Computed values

When Rb3CuHg2Cl9 [C2/m] is calculated with r2SCAN+U+rVV10, the energy above hull is 30 meV/atom, the density is 4.28 g/cm³ and the formation energy with spin-orbit coupling is -1.366 eV/atom.